Computed values

According to r²SCAN+SOC, Zr2Be17 (R-3m) (remark: The undoped crystal's own electrons and holes change the coefficient by 10 μV/K or more up to 10²¹ per cm³ at 300 K, up to 10²¹ at 600 K and up to 10²¹ at 900 K, and the second set's often at heavier doping and lower temperature too. Those values hang on the overlap, and on giving electrons and holes the same relaxation time) has a undoped conductivity over relaxation time (300 K) of 330 ×10¹⁸ per Ω m s, a undoped conductivity over relaxation time (600 K) of 330 ×10¹⁸ per Ω m s and a undoped conductivity over relaxation time (900 K) of 340 ×10¹⁸ per Ω m s.
According to r²SCAN+SOC, MoSeS (P-6m2) (remark: The undoped crystal's own electrons and holes change the coefficient by 10 μV/K or more up to 10¹⁸ per cm³ at 600 K and up to 10¹⁹ at 900 K, and the second set's often at heavier doping and lower temperature too. Those values hang on the gap, and on giving electrons and holes the same relaxation time. r2SCAN usually makes a gap too narrow. HSE06 gives these bands a gap of 0.97 eV) has a undoped conductivity over relaxation time (600 K) of 0.014 ×10¹⁸ per Ω m s and a undoped conductivity over relaxation time (900 K) of 0.20 ×10¹⁸ per Ω m s.
According to r²SCAN+SOC, Mg3AsN (P4/mbm) has a undoped conductivity over relaxation time (a, 900 K) of 3.5e-05 ×10¹⁸ per Ω m s and a undoped conductivity over relaxation time (c, 900 K) of 3.9e-05 ×10¹⁸ per Ω m s.
According to r²SCAN+SOC, MnAlSi (Pnma) (remark: The undoped crystal's own electrons and holes change the coefficient by 10 μV/K or more up to 10¹⁸ per cm³ at 600 K and up to 10¹⁹ at 900 K, and the second set's often at heavier doping and lower temperature too. Those values, of which some even have their sign reversed, hang on the gap, and on giving electrons and holes the same relaxation time) has a undoped conductivity over relaxation time (a, 600 K) of 0.0064 ×10¹⁸ per Ω m s, a undoped conductivity over relaxation time (a, 900 K) of 0.15 ×10¹⁸ per Ω m s, a undoped conductivity over relaxation time (b, 600 K) of 0.0084 ×10¹⁸ per Ω m s, a undoped conductivity over relaxation time (b, 900 K) of 0.20 ×10¹⁸ per Ω m s, a undoped conductivity over relaxation time (c, 600 K) of 0.0044 ×10¹⁸ per Ω m s and a undoped conductivity over relaxation time (c, 900 K) of 0.13 ×10¹⁸ per Ω m s.
At the r²SCAN+SOC level, Zr2Ni2AlBi (I-42d) (remark: The undoped crystal's own electrons and holes change the coefficient by 10 μV/K or more up to 10¹⁹ per cm³ at 600 K and up to 10²⁰ at 900 K, and the second set's often at heavier doping and lower temperature too. Those values, of which some even have their sign reversed, hang on the gap, and on giving electrons and holes the same relaxation time. HSE06 gives these bands a gap of 0.68 eV) shows a undoped conductivity over relaxation time (a, 600 K) of 0.029 ×10¹⁸ per Ω m s, a undoped conductivity over relaxation time (a, 900 K) of 0.46 ×10¹⁸ per Ω m s, a undoped conductivity over relaxation time (c, 600 K) of 0.021 ×10¹⁸ per Ω m s and a undoped conductivity over relaxation time (c, 900 K) of 0.35 ×10¹⁸ per Ω m s.
At the r²SCAN+SOC level, Ag3SbSe2S2 (C2) (remark: The undoped crystal's own electrons and holes change the coefficient by 10 μV/K or more up to 10¹⁸ per cm³ at 600 K and up to 10¹⁹ at 900 K, and the second set's often at heavier doping and lower temperature too. Those values, of which some even have their sign reversed, hang on the gap, and on giving electrons and holes the same relaxation time. r2SCAN usually makes a gap too narrow. HSE06 gives these bands a gap of 1.07 eV) shows a undoped conductivity over relaxation time (third, 300 K) of 1.3e-05 ×10¹⁸ per Ω m s, a undoped conductivity over relaxation time (third, 600 K) of 0.010 ×10¹⁸ per Ω m s and a undoped conductivity over relaxation time (third, 900 K) of 0.13 ×10¹⁸ per Ω m s.
At the HSE06+SOC level, ordered CdSe0.5S0.5 (I-42d) shows a undoped conductivity over relaxation time (900 K) of 0.00011 ×10¹⁸ per Ω m s.
According to HSE06+SOC, BaAgInSe3 (P2_1/m) has a undoped conductivity over relaxation time (900 K) of 0.0016 ×10¹⁸ per Ω m s.
According to HSE06+SOC, Ag2InBSe4 (I-4) has a undoped conductivity over relaxation time (a, 900 K) of 0.00083 ×10¹⁸ per Ω m s and a undoped conductivity over relaxation time (c, 900 K) of 0.00078 ×10¹⁸ per Ω m s.
According to r²SCAN+SOC, Ba2CaGa2P4 (C2/m) (remark: The undoped crystal's own electrons and holes change the coefficient by 10 μV/K or more up to 10¹⁹ per cm³ at 600 K and up to 10²⁰ at 900 K, and the second set's often at heavier doping and lower temperature too. Those values, of which some even have their sign reversed, hang on the gap, and on giving electrons and holes the same relaxation time. r2SCAN usually makes a gap too narrow. HSE06 gives these bands a gap of 0.86 eV) has a undoped conductivity over relaxation time (best conducting, 300 K) of 0.00064 ×10¹⁸ per Ω m s, a undoped conductivity over relaxation time (best conducting, 600 K) of 0.23 ×10¹⁸ per Ω m s, a undoped conductivity over relaxation time (best conducting, 900 K) of 2.1 ×10¹⁸ per Ω m s, a undoped conductivity over relaxation time (second, 300 K) of 0.00022 ×10¹⁸ per Ω m s, a undoped conductivity over relaxation time (second, 600 K) of 0.066 ×10¹⁸ per Ω m s and a undoped conductivity over relaxation time (second, 900 K) of 0.52 ×10¹⁸ per Ω m s.
At the r²SCAN+SOC level, W3MoSe6S2 (P3m1) (remark: The undoped crystal's own electrons and holes change the coefficient by 10 μV/K or more up to 10¹⁸ per cm³ at 600 K and up to 10¹⁹ at 900 K, and the second set's often at heavier doping and lower temperature too. Those values, of which some even have their sign reversed, hang on the gap, and on giving electrons and holes the same relaxation time. r2SCAN usually makes a gap too narrow. HSE06 gives these bands a gap of 0.78 eV) shows a undoped conductivity over relaxation time (a, 300 K) of 6.7e-05 ×10¹⁸ per Ω m s, a undoped conductivity over relaxation time (a, 600 K) of 0.038 ×10¹⁸ per Ω m s and a undoped conductivity over relaxation time (a, 900 K) of 0.37 ×10¹⁸ per Ω m s.
According to r²SCAN+SOC, Rb3OBr (Pm-3m) (remark: The undoped crystal's own electrons and holes change the coefficient by 10 μV/K or more up to 10¹⁸ per cm³ at 600 K and up to 10¹⁹ at 900 K, and the second set's often at heavier doping and lower temperature too. Those values, of which some even have their sign reversed, hang on the gap, and on giving electrons and holes the same relaxation time. r2SCAN usually makes a gap too narrow. HSE06 gives these bands a gap of 1.61 eV) has a undoped conductivity over relaxation time (600 K) of 0.0035 ×10¹⁸ per Ω m s and a undoped conductivity over relaxation time (900 K) of 0.093 ×10¹⁸ per Ω m s.